Computed values

compound, symmetry, theory, result
TiV2C2, R-3m, r2SCAN, stiffness coefficient c11 466 GPa; stiffness coefficient c12 122 GPa; stiffness coefficient c13 121 GPa; stiffness coefficient c33 476 GPa; stiffness coefficient c44 104 GPa; stiffness coefficient c14 -24.1 GPa
Sr3Ta2O8, C2/c, r2SCAN, stiffness coefficient c44 38.1 GPa; stiffness coefficient c55 50.3 GPa; stiffness coefficient c66 42.8 GPa; stiffness coefficient c15 -21.7 GPa; stiffness coefficient c25 7.5 GPa; stiffness coefficient c35 -11.6 GPa
2H-copper scandium oxide, -, r2SCAN, stiffness coefficient c11 224 GPa; stiffness coefficient c12 72.4 GPa; stiffness coefficient c13 106 GPa; stiffness coefficient c33 394 GPa; stiffness coefficient c44 20.8 GPa
rhombohedral InNb3O24P6, "R3, No. 146", r2SCAN, stiffness coefficient c15 0.3 GPa
monoclinic O7Si2SnZr, "C2, No. 5", r2SCAN, stiffness coefficient c44 75.8 GPa; stiffness coefficient c55 87.0 GPa; stiffness coefficient c66 50.2 GPa; stiffness coefficient c15 -9.2 GPa; stiffness coefficient c25 27.1 GPa; stiffness coefficient c35 14.6 GPa
triclinic B2FeMnO6, "P-1, No. 2", r2SCAN+U, stiffness coefficient c44 79.6 GPa; stiffness coefficient c55 75.0 GPa; stiffness coefficient c66 115 GPa; stiffness coefficient c14 -34.2 GPa; stiffness coefficient c15 -13.5 GPa; stiffness coefficient c16 27.0 GPa
monoclinic Mn3O6Sr, "Cc, No. 9", r2SCAN+U, stiffness coefficient c44 58.1 GPa; stiffness coefficient c55 55.6 GPa; stiffness coefficient c66 28.6 GPa; stiffness coefficient c15 14.0 GPa; stiffness coefficient c25 -2.6 GPa; stiffness coefficient c35 -0.7 GPa
Mg2Pd3Au3, Pmmm, r2SCAN, stiffness coefficient c44 76.2 GPa; stiffness coefficient c55 77.1 GPa; stiffness coefficient c66 70.1 GPa
orthorhombic Ni3Si2Sr2, "Pmma, No. 51", r2SCAN, stiffness coefficient c44 30.0 GPa; stiffness coefficient c55 65.5 GPa; stiffness coefficient c66 45.9 GPa
CsGaH4, Pnma, r2SCAN, stiffness coefficient c44 3.3 GPa; stiffness coefficient c55 4.4 GPa; stiffness coefficient c66 8.8 GPa
orthorhombic AlLaSiZn2, "Imm2, No. 44", r2SCAN, stiffness coefficient c11 142 GPa; stiffness coefficient c12 44.5 GPa; stiffness coefficient c13 53.9 GPa; stiffness coefficient c22 144 GPa; stiffness coefficient c23 66.4 GPa; stiffness coefficient c33 148 GPa
tetragonal Ag2F8Zn, "P4/mcc, No. 124", r2SCAN, stiffness coefficient c11 53.5 GPa; stiffness coefficient c12 25.2 GPa; stiffness coefficient c13 32.7 GPa; stiffness coefficient c33 136 GPa; stiffness coefficient c44 26.2 GPa; stiffness coefficient c66 26.1 GPa
Ba2As, I4/mmm, r2SCAN+rVV10, stiffness coefficient c11 51.9 GPa; stiffness coefficient c12 6.8 GPa; stiffness coefficient c13 19.8 GPa; stiffness coefficient c33 77.6 GPa; stiffness coefficient c44 12.4 GPa; stiffness coefficient c66 20.5 GPa
monoclinic Al9Mn3Sr, "C2/m, No. 12", r2SCAN, stiffness coefficient c46 -7.7 GPa
monoclinic ordered YTe0.25Se0.25S0.5, "P2/m, No. 10", r2SCAN, stiffness coefficient c46 27.9 GPa
RhSeF, C2/m, r2SCAN+rVV10, stiffness coefficient c44 41.3 GPa; stiffness coefficient c55 31.2 GPa; stiffness coefficient c66 17.6 GPa; stiffness coefficient c15 -21.1 GPa; stiffness coefficient c25 -5.6 GPa; stiffness coefficient c35 -27.8 GPa